- rhombohedral Sr2Rh3Mg (R-3m, no. 166): TPSS theoretical band gap 0.00 eV
- SnSiSSe3 (P21/m): HSE06+D3 theoretical band gap 1.34 eV